Simulation summary

## GaN–AlₓGa₁₋ₓN (x = 0.3125) heterointerface, strained to Al₀.₃₁₂₅Ga₀.₆₈₇₅N (0001)
HSE06 with spin–orbit coupling results
Ec(Al₀.₃₁₂₅Ga₀.₆₈₇₅N) - Ec(GaN): 0.341 eV
computed energy gap of GaN: 3.272 eV
computed energy gap of Al₀.₃₁₂₅Ga₀.₆₈₇₅N: 3.878 eV

## HfMoS₃Te (P3m1), at 1 GPa
rVV10 results
lowest q = 0 optical phonon frequency ν_opt (minus sign if imaginary): 23.35 cm^-1

## AlZrZnSn (Pmmm)
SOGGA results
V/N: 18.1 Å3/atom

## TaAl₂ (Cmcm)
r2SCAN meta-GGA results
distance between nearest aluminum atoms: 2.71 angstrom
dNN(Ta–Al): 2.72 angstrom

## CaGeSeO6 (P312), at 300 K
r2SCAN meta-GGA results
κ-weighted median phonon group velocity for transport along the least conductive direction: 2.2 km s⁻¹
median lifetime of the phonons responsible for heat conduction along the hardest heat-flow direction: 14 ps

## delta-Mg(BH₄)₂, electron transport
r2SCAN with spin–orbit coupling results
(S²σ/τ)_max at T = 300 K: 3.3 ×10¹⁰ W/(m K² s)
(S²σ/τ)_max at T = 600 K: 9.1 ×10¹⁰ W/(m K² s)
(S²σ/τ)_max at T = 900 K: 17 ×10¹⁰ W/(m K² s)

## BaCu₄Ga₄ (I4/m)
r2SCAN meta-GGA results
formation enthalpy: -0.21 eV per atom

## zinc blende ZnSe, defect pair of interstitial hydrogen and lithium at the zinc position
HSE06 hybrid DFT results
metastable (2-/-) thermodynamic transition level above the valence band edge: 1.57 eV
metastable (2-/-) thermodynamic transition level below the conduction band edge: 0.84 eV